First-principles data

Formula	Space group	Method	Remark	Result
ScAlCO	P6_3mc, hexagonal	GGA-PBEsol	-	volume of the conventional unit cell 91.86 Å³; number of atoms in the cell 8
Ga2PN	P-4m2, tetragonal	DFT-LDA	-	volume of the conventional unit cell 61.52 Å³; number of atoms in the cell 4
Mg2Zn5STe6	R3m, rhombohedral	GGA-PBE	-	volume of the conventional unit cell (hexagonal axes, Z = 3) 1237 Å³; volume per atom 29.46 Å³
GaAlTeS	P6_3mc, hexagonal	r2SCAN+rVV10	-	volume of the conventional unit cell 207.4 Å³; number of atoms in the cell 8
NaSr5Ti4V2N12	P4mm, tetragonal	r²SCAN	-	volume of the conventional unit cell 338.2 Å³; number of atoms in the cell 24; volume per atom 14.09 Å³
Ga2Al3As4Sb	R3m, rhombohedral	SevenNet-0 (machine-learned potential)	-	volume of the conventional unit cell (hexagonal axes, 30 atoms) 741.0 Å³
Rb2BaNb2O7	I4/mmm	r²SCAN	-	volume of the conventional unit cell 371.0 Å³; number of atoms in the cell 24; volume per atom 15.46 Å³
CaZr2Pd2	I4/mmm, tetragonal	DFT-LDA	-	volume of the conventional unit cell 218.7 Å³; number of formula units Z 2
Cs2PdTe2	Pbam, orthorhombic	AM05	-	volume of the conventional unit cell (10 atoms) 379.3 Å³
K4Na2PBi	P-6m2, hexagonal	HISS	-	volume of the conventional unit cell (Z = 1) 280.0 Å³; volume per atom 35.00 Å³
Zr4Hf3N7	C2/m, monoclinic	GGA-PBEsol	-	volume of the conventional unit cell (28 atoms) 324.8 Å³
YSc2Ti3Pt3	Amm2, orthorhombic	SevenNet-l3i5 (machine-learned potential)	-	volume of the conventional unit cell 351.7 Å³; number of atoms in the cell 18
Al4Si	I4/m, tetragonal	DFT-LDA	-	volume of the conventional unit cell 154.2 Å³; number of atoms in the cell 10
Zr4TiC4N	Imm2, orthorhombic	GGA-PBEsol	-	volume of the conventional unit cell (20 atoms) 240.0 Å³
InNiSn	F-43m, cubic	BLYP	-	volume of the conventional unit cell (Z = 4) 260.6 Å³
Ta5Fe	C2/m	HSE12s	doubtful	volume of the conventional unit cell (Z = 2) 210.8 Å³